Simulation summary

1. ScPd2CuGa2 in P-3m1: PET-OMat-S (machine-learned potential) cell volume per atom 15.9 Å3/atom